{"formula": "La2Au3As3", "sg": "P63/mcm", "xc": "r2SCAN+rVV10", "mean Bader charge (La) [e]": 1.72, "mean Bader charge (Au) [e]": -0.55, "mean Bader charge (As) [e]": -0.59}
{"formula": "Li4RhOsO6", "sg": "C2", "xc": "DFT (r2SCAN)", "mean Bader charge (Li) [e]": 0.91, "mean Bader charge (Rh) [e]": 1.31, "mean Bader charge (Os) [e]": 2.25, "mean Bader charge (O) [e]": -1.20}
{"formula": "MgNi2H3", "sg": "Cmce", "xc": "DFT (r2SCAN)", "mean Bader charge (Mg) [e]": 1.64, "mean Bader charge (Ni) [e]": -0.19, "mean Bader charge (H) [e]": -0.42}
{"formula": "Cu9O48Ta16", "sg": "Fmmm, orthorhombic", "xc": "r2SCAN+U", "mean Bader charge (Cu) [e]": 1.15, "mean Bader charge (Ta) [e]": 3.06, "mean Bader charge (O) [e]": -1.24}
{"formula": "Al3LaO12Sr3Ta", "sg": "Amm2, orthorhombic", "xc": "DFT (r2SCAN)", "mean Bader charge (Sr) [e]": 1.62, "mean Bader charge (La) [e]": 2.16, "mean Bader charge (Al) [e]": 2.59, "mean Bader charge (Ta) [e]": 3.00, "mean Bader charge (O) [e]": -1.48}
{"formula": "CdCl4InNa", "sg": "P2_1/m, monoclinic", "xc": "r2SCAN+rVV10", "mean Bader charge (Na) [e]": 0.89, "mean Bader charge (Cd) [e]": 1.13, "mean Bader charge (In) [e]": 0.83, "mean Bader charge (Cl) [e]": -0.71}
{"formula": "C13H15AlN2", "sg": "P-1, triclinic", "xc": "r2SCAN+rVV10", "mean Bader charge (N) [e]": -1.50, "mean Bader charge (H) [e]": 0.03, "mean Bader charge (Al) [e]": 2.42, "mean Bader charge (C) [e]": 0.01}
{"formula": "NiV3S6", "sg": "P-1", "xc": "DFT (r2SCAN)", "mean Bader charge (Ni) [e]": 0.81, "mean Bader charge (V) [e]": 1.55, "mean Bader charge (S) [e]": -0.91}